PET-MAD-S 1.6 (machine-learned potential) predicts that orthorhombic ThNa (Cmmm, No. 65) has a cell volume of 123.2 Å³ and a number of formula units Z of 2.
MACE-MPA-0 (machine-learned potential) predicts that ZnIn2GeO6 (P-6m2) has a cell volume (Z = 1) of 125.0 Å³.
DFT-r2SCAN predicts that LuAgTeSe (P2/m) has a cell volume of 208.2 Å³ and a number of formula units Z of 2.
DFT-r2SCAN gives Nb2Mn3Ru (P63/mmc) a unit cell volume of 177.4 Å³, a number of atoms in the cell of 12 and a volume per atom of 14.78 Å³.
PET-OMat-S (machine-learned potential) predicts that rhombohedral B$_2$NP (R3m, No. 160) has a volume of the unit cell (hexagonal axes) of 105.6 Å³ and a number of formula units Z of 3.
HSE06+D3 gives orthorhombic Tb$_2$Ba$_3$P$_4$S$_{16}$ (Pbcn, No. 60) a volume of the conventional unit cell of 2377 Å³ and a number of formula units Z of 4.
PET-MAD-S 1.6 (machine-learned potential) predicts that rhombohedral In$_2$ScRbI$_6$ (R3, No. 146) has a volume of the unit cell (hexagonal axes) of 1376 Å³, a number of atoms in the cell of 30 and a volume per atom of 45.86 Å³.
revPBE predicts that FeB-type HfSi has a volume of the unit cell (Z = 4) of 139.3 Å³ and a volume per atom of 17.41 Å³.
AM05 gives cubic HfK$_2$PoO$_6$ (Fm$\bar{3}$m, No. 225) a cell volume of 566.7 Å³ and a number of atoms in the cell of 40.
r²SCAN+rVV10 predicts that anatase-type SnO$_2$ (I4$_1$/amd, No. 141) has a unit cell volume (Z = 4) of 162.0 Å³.
DFT-r2SCAN predicts that cubic AuMo$_3$N (Pm$\bar{3}$m, No. 221) has a volume of the conventional unit cell (Z = 1) of 69.45 Å³.
DFT-r2SCAN predicts that BiIn7Sb2Te6 (C2) has a unit cell volume of 1170 Å³ and a number of formula units Z of 2.
DFT-r2SCAN predicts that WAl4 (I4/m) has a cell volume V of 151.0 Å³ and a number of formula units Z of 2.
DFT-r2SCAN gives monoclinic Al$_3$AgO$_5$ (P2$_1$/c, No. 14) a unit cell volume of 720.7 Å³, a number of atoms in the cell of 72 and a volume per atom of 10.01 Å³.
DFT-PBEsol gives Y4Ga2N (I4/mmm) a volume of the conventional unit cell of 315.8 Å³ and a number of atoms in the cell of 14.
DFT-HSE06 predicts that tetragonal RuHf$_2$ (P4/mmm, No. 123) has a unit cell volume (6 atoms) of 112.1 Å³.
DFT-HSE06 predicts that GaAl(AsO4)2 (P21/m) has a cell volume of 264.7 Å³, a number of atoms in the cell of 24 and a volume per atom of 11.03 Å³.
PET-MAD-S 1.6 (machine-learned potential) gives monoclinic ordered CdAs$_{1.5}$P$_{0.5}$ (C2, No. 5) a cell volume of 297.5 Å³ and a number of atoms in the cell of 12.
DFT-HSE06 gives RuPtAl2 (P4/mmm) a unit cell volume (Z = 1) of 53.99 Å³ and a volume per atom of 13.50 Å³.
DFT-r2SCAN predicts that monoclinic ZrHfC (C2/m, No. 12) has a unit cell volume of 202.0 Å³, a number of formula units Z of 4 and a volume per atom of 16.83 Å³.
DFT-PBEsol predicts that cubic Laves phase Cr$_2$Nb has a conventional cell volume of 324.2 Å³ and a number of atoms in the cell of 24.
r²SCAN+rVV10 predicts that hexagonal SnBaSeS (P6$_3$mc, No. 186) has a unit-cell volume (Z = 2) of 264.6 Å³.
r²SCAN+U gives monoclinic Ba$_2$CoB$_2$O$_6$ (C2/m, No. 12) a volume of the conventional unit cell (44 atoms) of 589.2 Å³.
r²SCAN+rVV10 predicts that Cr2GeTe6 (P-31m) has a conventional cell volume of 236.9 Å³, a number of atoms in the cell of 9 and a volume per atom of 26.32 Å³.
DFT-r2SCAN gives Ta4Mo (C2/m) a unit-cell volume of 175.0 Å³, a number of atoms in the cell of 10 and a volume per atom of 17.50 Å³.
PBE+U predicts that orthorhombic CoAgSiO$_4$ (C222$_1$, No. 20) has a conventional cell volume (28 atoms) of 413.6 Å³.
optB88-vdW predicts that chalcostibite CuSbS2 (Pnma) has a volume of the unit cell (16 atoms) of 342.2 Å³.
PET-OMat-S (machine-learned potential) predicts that orthorhombic VSnHf$_2$O$_8$ (Cmm2, No. 35) has a volume of the conventional unit cell of 290.2 Å³ and a number of formula units Z of 2.
DFT-PBEsol gives Ti2Co3Al2 (R3m) a cell volume V (hexagonal axes, Z = 3) of 273.8 Å³.
HSE06+D3 predicts that tetragonal ZnCdHg$_2$S$_4$ (I$\bar{4}$, No. 82) has a cell volume (16 atoms) of 371.7 Å³ and a volume per atom of 23.23 Å³.
DFT-r2SCAN gives SrPbGeO5 (P-1) a cell volume (Z = 2) of 229.8 Å³.
PBE+U gives KCr2F7 (Cmmm) a unit cell volume of 272.8 Å³, a number of atoms in the cell of 20 and a volume per atom of 13.64 Å³.